Computed values

monoclinic SrCeCuS4 (space group #11) was studied in DFT-r2SCAN, where its energy above hull equals 24 meV/atom, its cohesive energy equals 4.72 eV/atom, its states at Fermi level equals 0.29 per eV per atom, its unenhanced Sommerfeld coefficient equals 4.83 mJ/(mol K²) and its density equals 4.59 g/cm³. Within DFT-r2SCAN, orthorhombic MgPdZn (space group #63) is found to have an energy above hull of 21 meV/atom, a cohesive energy of 2.95 eV/atom, a states at Fermi level of 0.24 per eV per atom, an unenhanced Sommerfeld coefficient of 1.71 mJ/(mol K²) and a density of 7.13 g/cm³. Within DFT-r2SCAN, orthorhombic TaVB4 (space group #71) is found to have an energy above hull of 42 meV/atom, a cohesive energy of 6.95 eV/atom, a states at Fermi level of 0.25 per eV per atom, an unenhanced Sommerfeld coefficient of 3.60 mJ/(mol K²), a density of 8.89 g/cm³ and a formation energy with spin-orbit coupling of -0.718 eV/atom. Within DFT-r2SCAN, ScTi2Pt9 (space group P4/mmm) is found to have an energy above hull of 0.0 meV/atom, a cohesive energy of 6.38 eV/atom, a states at Fermi level of 0.31 per eV per atom, an unenhanced Sommerfeld coefficient of 8.8 mJ/(mol K²), a density of 17.17 g/cm³ and a formation energy with spin-orbit coupling of -0.983 eV/atom.